Simulation summary

Hg5CdSe2Te4 (#8), at 2 GPa by MACE-MPA-0 (machine-learned potential) -> frequency of the lowest Γ-point optical mode (negative values denote imaginary frequencies) 20.95 1/cm
ordered SnPtS3.5Te0.5 (#8), neutral sulfur vacancy (site 3 of 5), 24-atom cell by MS2 -> calculated largest spacing between adjacent energy levels near the Fermi level 0.273 eV, calculated E_gap (HOMO-LUMO) 0.058 eV
Bi2Se2S (Pnma), Se vacancy, site 4c at 0.22 0.25 0.3, in the growth that favours it most by r²SCAN+rVV10 with HSE06 band edges (remark: further charges may be stable) -> ΔE_f(q = +2) with the Fermi energy at the VBM -1.30 eV, ΔE_f(q = 0) with the Fermi energy at the VBM 1.26 eV
MgKBO3 (#198), at 300 K by r²SCAN -> median mean free path of heat carriers 14 nm, thermal-conductivity-weighted median phonon group velocity 2.9 km/s, τ_median of heat-conducting phonons 4.4 ps